Hf2Pt2GaSb (space group I-42d) was studied in DFT-r2SCAN, where its mean electron mass equals 0.80 m_e.